Within r2SCAN meta-GGA, rhombohedral Mo6Ti (space group R-3m, #166) (remark: without LO-TO splitting) is found to have a highest zone-center phonon of 284 cm⁻¹.

Within r2SCAN meta-GGA, orthorhombic CSiZr3 (space group Cmcm, #63) is found to have a shear modulus of 98 GPa and a Young's modulus of 243 GPa.